Al4BiSb3 in I4mm
functional: rVV10
unit-cell volume (Z = 2): 457.5 Å³
volume per atom: 28.60 Å³

Hg3CdTe4 in P-43m, no. 215
functional: PET-MAD-S 1.6 (machine-learned potential)
cell volume: 283.7 Å³
number of formula units Z: 1